Calculated properties

1. Ba2Au3GaSb4 (space group P-4m2): r²SCAN+rVV10 interband imaginary permittivity ε″ at 0.5 eV 29, interband imaginary permittivity ε″ at 0.75 eV 17, interband imaginary permittivity ε″ at 1 eV 15, interband imaginary permittivity ε″ at 1.25 eV 14, interband imaginary permittivity ε″ at 1.5 eV 18, interband imaginary permittivity ε″ at 2 eV 15
2. Gd3MnAlS7 (space group P63), T = 600 K: r²SCAN a-axis lattice thermal conductivity 0.87 W/(m·K), lattice thermal conductivity along [010] 0.87 W/(m·K), c-axis phonon thermal conductivity kph 1.2 W/(m·K)
3. HfTi2SiO8(010) surface (space group Cmm2), 9.7 Å slab: PBEsol surface ionization potential 7.00 eV
4. La2Mg4CoRh (space group Amm2): r²SCAN + spin-orbit coupling μ_orb of Co (spins ∥ b) 0.076 μB, orbital magnetic moment of cobalt with spins along the a axis 0.075 μB
5. In2Ga7 (space group P-31m): r²SCAN electronic density of states at the Fermi level N(EF) 0.36 per eV per atom
6. C10H8BrN (space group P21/c): r²SCAN+rVV10 average Bader volume of C 10.5 Å3, average Bader volume of H 5.9 Å3, average Bader volume of N 14.8 Å3, average Bader volume of Br 34.2 Å3
7. perovskite YGaO3 (space group Pnma), O monovacancy (V(O)), defect on 8d at 0.2, 0.55, 0.7, under the growth conditions where it forms most easily: r²SCAN with HSE06 band edges (remark: further charges may be stable) energy of defect formation with the Fermi level at the gap centre 1.00 eV
8. Sc6PdSn2 (space group P-62m): r²SCAN mean Bader effective charge QB of Sc 1.31 e, mean Bader effective charge QB of Pd -3.23 e, mean Bader effective charge QB of Sn -2.31 e
9. Bi2SbTe (space group R-3m): r²SCAN+rVV10 (remark: metallic, and in good metals electrons carry most of the heat) electronic contribution to the thermal conductivity (WF law, PBEsol with SOC, 300 K) 34 W/(m·K), bulk-to-shear modulus ratio 5.03, P-wave velocity VP 2.89 km/s, sound velocity vT (shear mode) 1.15 km/s, average elastic wave velocity vm 1.30 km/s, T_Debye 121 K, minimum lattice thermal conductivity 0.28 W/(m·K)
10. CdZn2Se3 (space group Imm2), at 2 GPa: PBEsol lowest optical phonon frequency at Γ (imaginary shown as negative) 46.06 cm-1
11. CuV2O6(101) surface (space group P-1), O termination above 2 O, from the bulk band edges: r²SCAN surface ionization potential 7.47 eV
12. Mg2TiIr5B2 (space group P4/mbm): r²SCAN reflectance at a wavelength of 450 nm 49 %, reflectance at a wavelength of 550 nm 47 %, reflectance at a wavelength of 633 nm 49 %, reflectance at a wavelength of 650 nm 50 %